First-principles data

* P4/mmm PdHg(110) on R-3m NaInSe2(10-14): r2SCAN+rVV10 shortest nearest-neighbour distance across the interface 2.61 Å, interfacial dipole 0.62 eV
* Fd-3m ScNi2(110) on Pnma LaYO3(100): r2SCAN+rVV10 shortest nearest-neighbour distance across the interface 1.84 Å, interfacial dipole 1.68 eV
* I4/mcm Mo2B(001) on P21/c ZnAs2(100): r2SCAN+rVV10 shortest nearest-neighbour distance across the interface 2.44 Å, interfacial dipole 0.63 eV
* Im-3m W(111) on a P-3m1 La2O3(0001) substrate: r2SCAN+rVV10 shortest nearest-neighbour distance across the interface 1.96 Å, interfacial dipole 1.40 eV